PBEsol, with the gap widened to HSE06's predicts that K2CuP (Cmcm) has a high-frequency dielectric constant with the band gap corrected to the HSE06 value of 5.5 and a static dielectric constant ε0 with a scissor correction to the HSE06 gap of 10.8.
PBEsol, with the gap widened to HSE06's gives BeCdS2 (I-42d, #122) (carriers: electrons) a high-frequency dielectric constant with the band gap corrected to the HSE06 value of 5.2 and a static dielectric constant ε0 with a scissor correction to the HSE06 gap of 8.8.